DFT results

PBEsol run on MgCd2Zn3O6 (magnesium cadmium zinc oxide) (P3m1) finished: volume of the unit cell (12 atoms) = 157.1 Å³
r2SCAN run on Ge3Sn2S2Te3 (R3m) finished: volume of the unit cell (hexagonal axes, 30 atoms) = 808.3 Å³, volume per atom = 26.94 Å³
r2SCAN run on MgAl4Sb5 (I-4) finished: cell volume (20 atoms) = 605.8 Å³, volume per atom = 30.29 Å³
PBEsol run on Ca6HfSe2S6 (Fm-3m) finished: unit cell volume (Z = 4) = 1452 Å³
r2SCAN+rVV10 run on InGaSe3 (indium gallium selenide) (P6_1) finished: cell volume V = 798.0 Å³, number of atoms in the cell = 30, volume per atom = 26.60 Å³
PET-OMat-S+D3(BJ) (machine-learned potential) run on BiSbSe2Te (R3m) finished: unit-cell volume (hexagonal axes, Z = 3) = 437.5 Å³
PET-MAD-S 1.6 (machine-learned potential) run on Hf2Pt2GaBi intermetallic (I-42d) finished: cell volume (Z = 4) = 503.0 Å³, volume per atom = 20.96 Å³
LDA run on Pb2TiBiO6 (lead titanium bismuth oxide) (Fm-3m) finished: unit cell volume = 545.7 Å³, number of atoms in the cell = 40